Calculated properties

1. Ba$_{2}$As [I4/mmm], +1.5% biaxial strain in the (100) plane: MACE-MPA-0 (machine-learned potential) lowest optical-branch frequency at the BZ center (negative for an imaginary mode) 10.57 1/cm